With DFT-PBEsol, we obtain for orthorhombic Sr2SnS3Se (Ama2, no. 40) a volume of the unit cell of 759.5 Å³ and a number of formula units Z of 4.